Simulation summary

r2SCAN+rVV10 run on HfP2S7 (Fddd) finished: heat of formation = -0.7 eV atom⁻¹
r2SCAN+rVV10 run on LaInSe2 (No. 38) finished: heat of formation = -1.6 eV atom⁻¹
mBEEF run on Nb4W2Mo3 (No. 164) (remark: doubtful: it includes the strain energy of another functional's geometry) finished: heat of formation = -0.1 eV atom⁻¹
MS-PBEl run on TeSe2 (No. 166) (remark: doubtful: it includes the strain energy of another functional's geometry) finished: heat of formation = 0.0 eV atom⁻¹